Computed values

Within r2SCAN, SrTi2SnO6 in R3m is found to have a cell volume V (hexagonal axes, Z = 3) of 369.3 Å³.
NiCo2CuSn4 in C2/m was studied in HSE06, where its cell volume V (16 atoms) equals 273.4 Å³ and its volume per atom equals 17.09 Å³.
ZrGa2Br6 in P-3, No. 147 was studied in r²SCAN+rVV10, where its cell volume V (Z = 1) equals 279.8 Å³.
SiGe in P-3m1, No. 164 was studied in SCAN, where its cell volume V equals 170.5 Å³, its number of formula units Z equals 4 and its volume per atom equals 21.31 Å³.
Within optB88-vdW, Ti2Hf2N4BrCl3 in Pm, No. 6 is found to have a cell volume V of 223.0 Å³ and a number of formula units Z of 1.
Al3NiN in Pm-3m was studied in RPBE, where its cell volume V equals 61.21 Å³ and its number of atoms in the cell equals 5.
Within PBE, Mn5La2C4 in Fmmm, No. 69 is found to have a cell volume V (Z = 4) of 524.0 Å³.
Within LDA, CdAg2GeTe2Se2 in C2, No. 5 is found to have a cell volume V (Z = 2) of 448.5 Å³.
Within LDA, AuGa in P4/nmm, No. 129 is found to have a cell volume V (Z = 2) of 66.89 Å³.
In2CdSiO6 in R-3, No. 148 was studied in r2SCAN, where its cell volume V (hexagonal axes, 30 atoms) equals 340.7 Å³.
Within r2SCAN, rock-salt titanium carbide in Fm-3m, No. 225 is found to have a cell volume V of 81.06 Å³ and a number of formula units Z of 4.
CdNaK2Br5 in Cmc21, No. 36 was studied in r²SCAN+rVV10, where its cell volume V equals 1091 Å³, its number of formula units Z equals 4 and its volume per atom equals 30.31 Å³.
CaRb2Se2O8 in R-3m, No. 166 was studied in PET-OMat-S (machine-learned potential), where its cell volume V (hexagonal axes, 39 atoms) equals 646.5 Å³.
Within PBEsol, Ti2HfSiO8 in Pmm2, No. 25 is found to have a cell volume V of 136.3 Å³, a number of atoms in the cell of 12 and a volume per atom of 11.36 Å³.
Na2(BF4)(BH4) in Amm2 was studied in r2SCAN, where its cell volume V equals 265.4 Å³, its number of atoms in the cell equals 24 and its volume per atom equals 11.06 Å³.
Pt5Pd3 in Amm2, No. 38 was studied in PET-OMAD-S (machine-learned potential), where its cell volume V equals 237.7 Å³, its number of atoms in the cell equals 16 and its volume per atom equals 14.85 Å³.
Within SCAN, Si2Al in P4/mmm is found to have a cell volume V of 45.90 Å³ and a number of formula units Z of 1.
Within r2SCAN, Au3AgZn4 in R-3m is found to have a cell volume V (hexagonal axes, 24 atoms) of 374.0 Å³.
Within PBEsol, In4TiSc3 in I4/mmm, No. 139 is found to have a cell volume V of 332.6 Å³, a number of atoms in the cell of 16 and a volume per atom of 20.79 Å³.
CoFeF4 in Cmmm, No. 65 was studied in revPBE, where its cell volume V (12 atoms) equals 152.3 Å³.
Nb2ZrHfN4 in Pmm2, No. 25 was studied in PBEsol, where its cell volume V equals 87.62 Å³ and its number of formula units Z equals 1.
AgLi2 in R3m, No. 160 was studied in PBE, where its cell volume V (hexagonal axes, 9 atoms) equals 158.4 Å³.
WNb7IrTi7La8O48 in P1, No. 1 was studied in r²SCANh, where its cell volume V (72 atoms) equals 904.3 Å³ and its volume per atom equals 12.56 Å³.
Within r2SCAN, Ag2S in P212121 is found to have a cell volume V (12 atoms) of 219.5 Å³.